21H-silicon carbide, (0001) biaxial strain, ε = +1% by DFT (PBEsol) => electron effective mass 0.47 electron masses; vs experiment: unstrained SiC (phase not stated): electron mass 0.6 m_e
Ba$_3$NbF$_{10}$ (Cmcm) by DFT (r2SCAN) => electron effective mass 10.00 electron masses
CuFeAlO4 (C2221) by r2SCAN+U => electron effective mass 14.00 electron masses
ordered Mg$_{0.5}$Cd$_{0.5}$S (P3m1) by DFT (r2SCAN) => electron effective mass 0.21 electron masses
NiSe6Br2 (P-1) by r2SCAN+rVV10 (remark: doubtful) => electron effective mass 0.97 electron masses
Ca$_2$CdBi$_2$ (Cmc2$_1$) by hybrid DFT (HSE06) => electron effective mass 0.04 electron masses
SrSnN2 (I-42d) by DFT (r2SCAN) => electron effective mass 0.25 electron masses
ordered CsHgBrI$_{1.5}$Cl$_{0.5}$ (Pm), +0.8% [001] uniaxial strain by DFT (PBEsol) => electron effective mass 0.56 electron masses
Na$_2$InSbBr$_6$ (R3) by DFT (r2SCAN) => electron effective mass 0.97 electron masses
LiMoP$_2$O$_7$ (P2$_1$) by r2SCAN+U => electron effective mass 2.70 electron masses
CAl$_4$Cl$_6$O (R3m) by r2SCAN+rVV10 => electron effective mass 1.52 electron masses
KMg(SO4)2 (P-1) by DFT (r2SCAN) => electron effective mass 2.10 electron masses